| Compound | Space group | Functional | K$_{0}$ [GPa] |
|---|---|---|---|
| Sc6As2SeS3 | C2 | r2SCAN | 96 |